First-principles data

Q: What does r2SCAN give for a neutral vacancy on the Hf sublattice in HfVGe in P4/nmm (at the Hf-rich extreme)?
A: The energy of formation with atoms fixed at their unrelaxed positions is 4.24 eV and the change in total magnetic moment is 0.0 μ_B.

Q: What does r²SCAN+rVV10 give for a neutral vacancy on the Cu sublattice in Cu$_{2}$GeTe$_{3}$ in Imm2 (at the Cu-rich extreme)?
A: The energy of formation with atoms fixed at their unrelaxed positions is 0.40 eV and the change in total magnetic moment is 0.0 μ_B.

Q: What does r2SCAN give for a neutral vacancy on the Ir sublattice in PdIrTeO$_{6}$ in P-31c (at the Ir-rich extreme)?
A: The energy of formation with atoms fixed at their unrelaxed positions is 6.30 eV.

Task: estimate the r2SCAN result for a neutral Ba vacancy in Ba4Ir3O10 in Cmce (site 8f at 0 0.04 0.36, Ba-rich).
Answer: energy of formation with atoms fixed at their unrelaxed positions 7.13 eV and change in total magnetic moment 2 μ_B

Q: What does r2SCAN give for a neutral vacancy on the vanadium sublattice in Sc$_{2}$VO$_{4}$(AsO$_{4}$) in I-4m2 (at the V-rich extreme)?
A: The energy of formation with atoms fixed at their unrelaxed positions is 16.84 eV and the change in total magnetic moment is 1 μ_B.

Task: estimate the r2SCAN result for a neutral vacancy on the Bi sublattice in Pd$_{3}$Bi$_{2}$S$_{2}$ in C2/m (Wyckoff position 4i (0.28, 0, 0.78), Bi-rich limit).
Answer: energy of formation with atoms fixed at their unrelaxed positions 0.58 eV and change in total magnetic moment 0.0 μ_B

Q: What does r2SCAN give for a neutral vacancy on the Ca sublattice in painite (CaAl$_{9}$ZrO$_{15}$(BO$_{3}$)) (at the Ca-rich extreme)?
A: The energy of formation with atoms fixed at their unrelaxed positions is 10.68 eV and the change in total magnetic moment is 2 μ_B.

Task: estimate the r2SCAN result for a neutral vacancy on the Ba sublattice in Ba$_{2}$YAg$_{5}$S$_{6}$ in C2/m (at the Ba-rich extreme).
Answer: energy of formation with atoms fixed at their unrelaxed positions 6.74 eV and change in total magnetic moment 0.0 μ_B

Q: What does r2SCAN give for a neutral S vacancy in Ag2CdSiS4 in Pmn21 (site 2a at 0 0.68 0.31, S-rich)?
A: The energy of formation with atoms fixed at their unrelaxed positions is 3.43 eV and the change in total magnetic moment is 0.0 μ_B.

Task: estimate the r²SCAN+rVV10 result for a neutral vacancy on the Te sublattice in CuHg$_{2}$GaTe$_{4}$ in I-42m (at the Te-rich extreme) (remark: ends as Hg on Te's site beside a vacancy of Hg).
Answer: energy of formation with atoms fixed at their unrelaxed positions 3.03 eV and change in total magnetic moment 0.0 μ_B

Task: estimate the r2SCAN result for a neutral vacancy on the Ga sublattice in Co$_{3}$GaAl$_{2}$ in P4/mmm (at the Ga-rich extreme).
Answer: energy of formation with atoms fixed at their unrelaxed positions 2.47 eV and change in total magnetic moment 0.0 μ_B

Task: estimate the r2SCAN result for a neutral vacancy on the In sublattice in Fr$_{2}$TlInF$_{6}$ in Fm-3m (at the In-rich extreme).
Answer: energy of formation with atoms fixed at their unrelaxed positions 12.95 eV and change in total magnetic moment 1 μ_B

Task: estimate the r²SCAN+rVV10 result for a neutral vacancy on the Ba sublattice in Ba$_{2}$SiSe$_{4}$ in P2$_{1}$/m (in the barium-rich limit, 2e position at fractional coordinates 0.3, 0.25, 0.58).
Answer: energy of formation with atoms fixed at their unrelaxed positions 7.49 eV

Task: estimate the r2SCAN result for a neutral N vacancy in Mg2GeSiN4 in Pmn21 (site 4b at 0.24 0.81 0.09, N-rich).
Answer: energy of formation with atoms fixed at their unrelaxed positions 4.38 eV and change in total magnetic moment 1 μ_B

Q: What does r2SCAN give for a neutral vacancy on the Ru sublattice in Ca$_{4}$Ru$_{6}$O$_{19}$ in I23 (at the Ru-rich extreme)?
A: The energy of formation with atoms fixed at their unrelaxed positions is 9.98 eV and the change in total magnetic moment is 2 μ_B.

Task: estimate the r2SCAN result for a neutral Ni vacancy in MnP-type NiSi in Pnma (Ni-rich).
Answer: energy of formation with atoms fixed at their unrelaxed positions 2.35 eV and change in total magnetic moment 0.0 μ_B

Q: What does r2SCAN give for a neutral vacancy on the Ga sublattice in Pr$_{2}$NiGa$_{12}$ in P4/nbm (4g (0.25, 0.25, 0.34), gallium-rich growth)?
A: The energy of formation with atoms fixed at their unrelaxed positions is 1.52 eV and the change in total magnetic moment excluding 4f moments is 0.0 μ_B.

Task: estimate the r2SCAN result for a neutral vacancy on the Sn sublattice in Sc$_{2}$SnO$_{2}$ in I4/mmm (at the Sn-rich extreme).
Answer: energy of formation with atoms fixed at their unrelaxed positions 1.37 eV and change in total magnetic moment 0.0 μ_B

Q: What does r2SCAN give for a neutral vacancy on the Sc sublattice in ScPt$_{2}$In in Fm-3m (at the Sc-rich extreme)?
A: The energy of formation with atoms fixed at their unrelaxed positions is 3.87 eV and the change in total magnetic moment is 0.0 μ_B.

Task: estimate the r2SCAN result for a neutral In vacancy in InSb(P2O7)2 in Pna21 (In-rich).
Answer: energy of formation with atoms fixed at their unrelaxed positions 12.80 eV and change in total magnetic moment 3 μ_B

Q: What does r2SCAN give for a neutral vacancy on the N sublattice in Ta$_{4}$C$_{3}$N in Pm-3m (at the N-rich extreme)?
A: The energy of formation with atoms fixed at their unrelaxed positions is 1.98 eV and the change in total magnetic moment is 0.0 μ_B.

Q: What does r2SCAN give for a neutral vacancy on the Sr sublattice in SrZn$_{2}$ in Imma (at the Sr-rich extreme)?
A: The energy of formation with atoms fixed at their unrelaxed positions is 2.28 eV.

Q: What does r2SCAN give for a neutral vacancy on the Sc sublattice in Ba$_{3}$Sc$_{4}$O$_{9}$ in R-3m (Sc-rich chemical potential, lattice site 6c, frac. coords. [0, 0, 0.16])?
A: The energy of formation with atoms fixed at their unrelaxed positions is 14.59 eV and the change in total magnetic moment is 1 μ_B.

Q: What does r2SCAN give for a neutral Sr vacancy in cubic SrTiO3 in Pm-3m (Sr-rich)?
A: The energy of formation with atoms fixed at their unrelaxed positions is 10.34 eV and the change in total magnetic moment is 0.0 μ_B.